DFT results

tetragonal Hf2S7Sr3 (space group #139) by PBEsol -> unit cell volume 585.4 Å³, number of formula units Z 2